Simulation summary

With r2SCAN+rVV10, we obtain for TaOI₂ in C2/m a hull distance of 0.0 meV per atom, an atomisation energy per atom of 5.00 eV atom⁻¹, a D_calc of 6.97 g/cm³ and a formation energy with SOC of -1.460 eV atom⁻¹.

With r2SCAN+rVV10, we obtain for Rb₂AgTaSe₄ in Fddd a hull distance of 0.0 meV per atom, an atomisation energy per atom of 4.08 eV atom⁻¹, a D_calc of 5.08 g/cm³ and a formation energy with SOC of -1.080 eV atom⁻¹.